First-principles data

When BaHfSe3 (space group P-1) is calculated with r2SCAN+rVV10, the mean Bader charge on barium atoms is 1.53 e, the mean Bader charge on hafnium atoms is 2.05 e and the mean Bader charge on selenium atoms is -1.19 e.
When tetragonal Tl5Te2Br (space group I4/mcm, no. 140) is calculated with r2SCAN+rVV10, the mean Bader charge on thallium atoms is 0.43 e, the mean Bader charge on tellurium atoms is -0.74 e and the mean Bader charge on bromine atoms is -0.68 e.
We ran r2SCAN on trigonal MnCo2 (space group P-3m1, no. 164) and found that its mean Bader charge on manganese atoms is 0.38 e and its mean Bader charge on cobalt atoms is -0.19 e.
We ran r2SCAN on monoclinic MgHf4S8 (space group C2/m, no. 12) and found that its mean Bader charge on magnesium atoms is 1.71 e, its mean Bader charge on hafnium atoms is 2.11 e and its mean Bader charge on sulfur atoms is -1.27 e.
When orthorhombic Nb3B3C (space group Cmcm, no. 63) is calculated with r2SCAN, the mean Bader charge on niobium atoms is 1.46 e, the mean Bader charge on boron atoms is -0.84 e and the mean Bader charge on carbon atoms is -1.86 e.
When Fe3Ge2 (space group R-3m) is calculated with r2SCAN, the mean Bader charge on iron atoms is 0.17 e and the mean Bader charge on germanium atoms is -0.25 e.
We ran r2SCAN+rVV10 on tetragonal Sr3CaH4Br4 (space group P4mm, no. 99) and found that its mean Bader charge on strontium atoms is 1.54 e, its mean Bader charge on calcium atoms is 1.56 e, its mean Bader charge on hydrogen atoms is -0.74 e and its mean Bader charge on bromine atoms is -0.81 e.
When La3Al3Sn2 (space group Cmcm) is calculated with r2SCAN, the mean Bader charge on lanthanum atoms is 1.33 e and the mean Bader charge on tin atoms is -1.91 e.
When orthorhombic InTaO4 (space group Pbcn, no. 60) is calculated with r2SCAN, the mean Bader charge on indium atoms is 2.01 e, the mean Bader charge on tantalum atoms is 3.05 e and the mean Bader charge on oxygen atoms is -1.26 e.
We ran r2SCAN+rVV10 on monoclinic Tl2Np2HfS6 (space group C2/m, no. 12) and found that its mean Bader charge on thallium atoms is 0.63 e, its mean Bader charge on neptunium atoms is 1.88 e, its mean Bader charge on hafnium atoms is 2.22 e and its mean Bader charge on sulfur atoms is -1.21 e.
When monoclinic CaLa2Ru (space group P2_1/m, no. 11) is calculated with r2SCAN, the mean Bader charge on calcium atoms is 0.16 e, the mean Bader charge on lanthanum atoms is 0.70 e and the mean Bader charge on ruthenium atoms is -1.56 e.
We ran r2SCAN on hexagonal BaZnSi (space group P-6m2, no. 187) and found that its mean Bader charge on barium atoms is 1.25 e, its mean Bader charge on zinc atoms is -0.17 e and its mean Bader charge on silicon atoms is -1.08 e.
We ran r2SCAN+rVV10 on orthorhombic C12H24Si3 (space group Fdd2, no. 43) and found that its mean Bader charge on silicon atoms is 2.97 e, its mean Bader charge on carbon atoms is -0.80 e and its mean Bader charge on hydrogen atoms is 0.03 e.
We ran r2SCAN+rVV10 on monoclinic K4(Se2)(SeH)2 (space group C2/m, no. 12) and found that its mean Bader charge on potassium atoms is 0.81 e, its mean Bader charge on hydrogen atoms is -0.13 e and its mean Bader charge on selenium atoms is -0.74 e.
We ran r2SCAN on orthorhombic La6Pd5Ag (space group Immm, no. 71) and found that its mean Bader charge on lanthanum atoms is 1.37 e, its mean Bader charge on palladium atoms is -1.43 e and its mean Bader charge on silver atoms is -1.04 e.
We ran r2SCAN on Pd5ZnS (space group P4/mmm) and found that its mean Bader charge on palladium atoms is -0.04 e, its mean Bader charge on zinc atoms is 0.58 e and its mean Bader charge on sulfur atoms is -0.38 e.
When orthorhombic La2Rh2AuSi3 (space group Amm2, no. 38) is calculated with r2SCAN, the mean Bader charge on lanthanum atoms is 1.59 e, the mean Bader charge on rhodium atoms is -0.94 e, the mean Bader charge on gold atoms is -1.31 e and the mean Bader charge on silicon atoms is 0.01 e.
When hexagonal Sr5P3 (space group P6_3/mcm, no. 193) is calculated with r2SCAN+rVV10, the mean Bader charge on strontium atoms is 1.32 e and the mean Bader charge on phosphorus atoms is -2.07 e.
When Ba2Au2Sn (space group C2/c) is calculated with r2SCAN, the mean Bader charge on barium atoms is 1.25 e, the mean Bader charge on gold atoms is -0.95 e and the mean Bader charge on tin atoms is -0.60 e.
We ran r2SCAN on 4H-AlN (space group P6_3mc, no. 186) and found that its mean Bader charge on aluminum atoms is 2.48 e and its mean Bader charge on nitrogen atoms is -2.48 e.
We ran r2SCAN on tetragonal Sc4ZrRu5 (space group P4/mmm, no. 123) and found that its mean Bader charge on scandium atoms is 1.49 e, its mean Bader charge on zirconium atoms is 1.51 e and its mean Bader charge on ruthenium atoms is -1.49 e.
We ran r2SCAN on monoclinic Pt7Zn3 (space group C2/m, no. 12) and found that its mean Bader charge on platinum atoms is -0.32 e and its mean Bader charge on zinc atoms is 0.75 e.
We ran r2SCAN on orthorhombic Li3AuSe2 (space group Ibam, no. 72) and found that its mean Bader charge on lithium atoms is 0.89 e, its mean Bader charge on gold atoms is -0.19 e and its mean Bader charge on selenium atoms is -1.24 e.
When Sr4Rh2Ga3 (space group C2/m) is calculated with r2SCAN, the mean Bader charge on strontium atoms is 1.18 e, the mean Bader charge on rhodium atoms is -1.33 e and the mean Bader charge on gallium atoms is -0.68 e.